Computed values

We ran PBEsol on ordered CuIn0.5Ga0.5S2 [I-42m, tetragonal] (under 3 GPa pressure) and found that its hole effective mass (harmonic mean over directions) is 0.240 m₀.
We ran r2SCAN on EuFe2As2 [I4/mmm] and found that its mean phonon frequency is 155 cm^-1, its Debye temperature θ_D from the average phonon frequency is 298 K, its largest frequency gap in the phonon band structure is 0 cm^-1, its ZPE is 28.8 meV atom⁻¹ and its specific heat c_v at 298 K is 0.285 J/(g K).
We ran SevenNet-l3i5 (machine-learned potential) on ordered Hf0.5Zr0.5S [Pmma, orthorhombic] and found that its bulk modulus B_0 is 142 GPa.
When FrK4H5 [C2/m, monoclinic] is calculated with HSE06, the calculated lowest direct bandgap is 3.79 eV, the calculated band-gap energy (incl. SOC) is 3.69 eV and the calculated minimum vertical band gap in the presence of SOC is 3.77 eV.
We ran r2SCAN on Zr2CuGa2 [C2/m, monoclinic] and found that its minimum copper–gallium bond distance d_min is 2.37 angstrom and its minimum zirconium–gallium bond distance d_min is 2.76 angstrom.
When Sr4MnF10 [I4/m, tetragonal] is calculated with r2SCAN+U, the modulus of rigidity (G) is 28.8 GPa, the modulus of elasticity in tension is 77.2 GPa, the ν is 0.34, the theoretical density is 4.34 g/cc, the bulk modulus (K) is 80.7 GPa and the universal elastic anisotropy (A_U) is 0.74.
We ran r2SCAN with HSE06 band edges on a substitutional Si impurity at the Al site in MgAl2TiO6 [R3, rhombohedral] (3a site (0, 0, 0.21), most favorable growth conditions for the defect) and found that its formation energy with the Fermi level at midgap is -0.33 eV.
When Cs2Cd3I8 [Cm, monoclinic] is calculated with r2SCAN+rVV10, the Bader partial charge averaged over Cs sites is 0.84 e, the Bader partial charge averaged over Cd sites is 0.80 e and the Bader partial charge averaged over I sites is -0.51 e.
When NaPuW2O8 [I-4, tetragonal] is calculated with r2SCAN shifted to the HSE06 gap, the ordinary-ray index of refraction at a wavelength of 589 nm is 2.05 and the n (E ∥ c, λ = 589 nm) is 2.01.
We ran r2SCAN+rVV10 on HgCd2SeS2 [Cmc21, orthorhombic] (temperature: 300 K) and found that its lattice component of thermal conductivity (κ_l) is 0.91 W/(m·K), its isotopically pure lattice thermal conductivity is 0.92 W/(m·K), its lattice thermal conductivity at a crystallite size of 100 nm is 0.75 W/(m·K), its lattice thermal diffusivity is 0.61 mm²/s, its isochoric volumetric heat capacity is 1.49 MJ/(m³ K) and its anharmonic phonon linewidth as a percentage of phonon frequency (weighted by heat capacity) is 3.5.
We ran r2SCAN+U on Li2MgVO4 [P2/m] and found that its distance to the convex hull is 43 meV atom⁻¹ and its theoretical density is 3.61 g/cc.
We ran r2SCAN+rVV10 on SnSe monolayer in contact with Co(0001) (remark: the sheet didn't stay whole) and found that its work of adhesion W_adh for rigid separation is 2.721 J m-2, its contact work function is 5.110 eV and its vacuum level (VL) shift due to the added sheet is -0.049 eV.
We ran r2SCAN on YNi2In5 [Immm, orthorhombic] and found that its imaginary part of the dielectric constant due to interband transitions at 3 eV is 18 and its imaginary part of the dielectric constant due to interband transitions at 5 eV is 7.7.
When the (100) surface of MgPt2Be2 [P42/mnm, tetragonal] is calculated with PBEsol, the specific surface energy is 1.77 J m-2.
When HfZrNb2Ga2 [P4/nmm] is calculated with LDA (remark: doubtful: it includes the strain energy of another functional's geometry), the energy relative to the P4/mmm ordering is 0.114 meV atom⁻¹.
When CaRuSb2Te6 [P2/m, monoclinic] is calculated with r2SCAN, the theoretical density is 5.97 g/cc, the energy relative to the most stable decomposition products is 54 meV atom⁻¹ and the E_coh is 3.22 eV per atom.